Pb7Bi4Te11Se2 (space group C2/m) / phonons at Γ and the response to a field (r2SCAN+rVV10) / AMSET input static dielectric constant ε0 105.2 / effective POP energy 13 meV
Ga4SnSb2Te (space group I-4), temperature: 900, bands: hse06, carriers: electrons, doping: 19 / phonons at Γ and the response to a field (r2SCAN+rVV10) / AMSET input static dielectric constant ε0 17.6 / effective POP energy 21 meV
Au2InAlTe4 (space group I222), temperature: 600, bands: hse06, carriers: holes, doping: 19 / phonons at Γ and the response to a field (r2SCAN) / AMSET input static dielectric constant ε0 9.5 / effective POP energy 21 meV